Calculated properties

Formula & Symmetry & Case & Theory & Result \\
\hline
La$_5$V$_3$O$_7$Se$_6$(010) & Pmmn & outermost layer Se (out of LaOSe), subsurface La & r2SCAN meta-GGA & vacuum work function 4.34 eV \\
K$_2$MoCl$_4$F$_2$ & P$\bar{1}$ & - & r2SCAN+U & DOS effective mass m$_d$* of the conduction band 9.2 m_0; effective density of states at the conduction band edge at 300 K 7e+20 cm⁻³; splitting between the lowest CB and the next like-spin CB 1.10 eV; hole mass 26 m_0; hole density-of-states effective mass 13 m_0; N$_V$ (300 K) 1.2e+21 cm⁻³ \\
V$_2$WIr$_5$ & Pbam & - & r2SCAN meta-GGA & EFG tensor eigenvalue V$_{zz}$ for V 0.53 ×10²¹ V/m²; quadrupole asymmetry parameter for vanadium 0.41; unsigned quadrupole coupling constant (QCC) of V 0.662 MHz; position of the highest-frequency peak in the vanadium NQR spectrum 0.140 MHz; EFG tensor eigenvalue V$_{zz}$ for W -4.92 ×10²¹ V/m²; quadrupole asymmetry parameter for tungsten 0.82 \\
MnCo3Al2 & P4/mmm & - & r2SCAN meta-GGA & single-crystal elastic constant C11 299 GPa; single-crystal elastic constant C12 131 GPa; single-crystal elastic constant C13 122 GPa; single-crystal elastic constant C33 310 GPa; single-crystal elastic constant C44 154 GPa; single-crystal elastic constant C66 157 GPa \\